Computed values

Calculations on N_O in NaVO2F2 (P2_1) (at (0.41, 0.51, 0.86), Wyckoff 2a) with r²SCAN with HSE06 band edges (remark: further charges may be stable) yield a (3+/2+) defect level above the top of the valence band of 1.78 eV, a (3+/2+) defect level below the bottom of the conduction band of 2.08 eV, a (2+/+) defect level above the top of the valence band of 2.37 eV and a (2+/+) defect level below the bottom of the conduction band of 1.49 eV.